DFT results

When Zr2MoIn (space group No. 123) is calculated with r²SCAN, harmonic, the ratio of the frequencies just above and just below the lowest phonon gap in r2SCAN (1 for a gapless spectrum) is 1, the zero-point energy (ZPE) calculated with r2SCAN is 27.4 meV/atom and the DFT (r2SCAN) vibrational entropy at T = 298 K is 142.8 J/(mol K). When HgBeS2 (space group No. 122) is calculated with r²SCAN, harmonic, the ratio of the frequencies just above and just below the lowest phonon gap in r2SCAN (1 for a gapless spectrum) is 1.39, the zero-point energy (ZPE) calculated with r2SCAN is 49.2 meV/atom and the DFT (r2SCAN) vibrational entropy at T = 298 K is 115.2 J/(mol K). We ran r²SCAN, harmonic on L12 CoNi3 (space group No. 221) and found that its ratio of the frequencies just above and just below the lowest phonon gap in r2SCAN (1 for a gapless spectrum) is 1, its zero-point energy (ZPE) calculated with r2SCAN is 38.0 meV/atom and its DFT (r2SCAN) vibrational entropy at T = 298 K is 109.2 J/(mol K). When LaV3O9 (space group P21/m) is calculated with r²SCAN+rVV10, harmonic, the ratio of the frequencies just above and just below the lowest phonon gap in r2SCAN (1 for a gapless spectrum) is 1.06, the zero-point energy (ZPE) calculated with r2SCAN is 75.2 meV/atom and the DFT (r2SCAN) vibrational entropy at T = 298 K is 255 J/(mol K).